Computed values

r2SCAN meta-GGA predicts that Ta5VMo4 [#123] has a D(EF) with spin-orbit interaction of 0.75 per eV per atom. r2SCAN meta-GGA gives Zr2SiSb3 [#115] a D(EF) with spin-orbit interaction of 0.27 per eV per atom. r2SCAN meta-GGA gives LaPu4S5 [C2/m] a D(EF) with spin-orbit interaction of 0.84 per eV per atom. r2SCAN+rVV10 gives RbTl2UTe4 [#10] a D(EF) with spin-orbit interaction of 0.52 per eV per atom. r2SCAN meta-GGA predicts that HfNi6Ga6 [#71] has a D(EF) with spin-orbit interaction of 0.52 per eV per atom. r2SCAN meta-GGA gives Ti5Ru6Sb [Immm] a D(EF) with spin-orbit interaction of 0.24 per eV per atom. r2SCAN meta-GGA predicts that TaFeB [#51] has a D(EF) with spin-orbit interaction of 0.41 per eV per atom and an E_coh (SOC) of 6.65 eV/atom. r2SCAN meta-GGA predicts that Pt5SiSb [#123] has a D(EF) with spin-orbit interaction of 0.46 per eV per atom.